At the HSE06 level, Na₄CmO₄ (C2/m) shows a computed E_gap of 1.8 eV.

According to HSE06, C4H7BF2N2O2 (P21/c) has a computed E_gap of 4.3 eV.